In$_4$Fe$_2$Sc$_5$ (Pbam, #55) by DFT (r2SCAN) → net magnetic moment 0.00 μB/formula unit
SnPtSm (Pnma, #62) by DFT (r2SCAN) (remark: 4f moments left out) → magnetic moment per formula unit 0.00 μB
CuPt$_2$Co (P4/mmm, #123) by DFT (LDA) (remark: other calculations of this phase find no net moment) → net magnetic moment 2.51 μB per formula unit
ZnCd$_2$As$_2$ (I4$_1$/acd, #142) by r²SCAN+rVV10 → total spin moment 0.00 μB per formula unit
CuZr$_2$ (I4/mcm, #140) by DFT (r2SCAN) → magnetic moment 0.00 μB/formula unit
zinc blende VN (F$\bar{4}$3m, #216) by PW91 (remark: not the ground state) → magnetic moment per formula unit 1.03 μB
TaHfVS$_6$ (P3m1, #156) by DFT (r2SCAN) (remark: another spin order may be lower) → total magnetic moment 1.09 μB per formula unit
Hf$_3$BN$_5$ (Pnma, #62) by r²SCAN+rVV10 → net moment 0.00 μB/formula unit
TcAu$_2$I$_6$ (C2/m, #12) by r²SCAN+rVV10 → net magnetic moment 0.00 μB per formula unit
YLiF$_4$ (I4$_1$/a, #88) by rVV10 → net magnetisation 0.00 μB per formula unit
HfTiCrN$_3$ (P3m1, #156) by DFT-PBEsol (remark: another spin order may be lower) → net magnetic moment 1.99 μB/formula unit
MgMnO2 (P21/m) by r²SCAN+U → net moment 0.00 μB/formula unit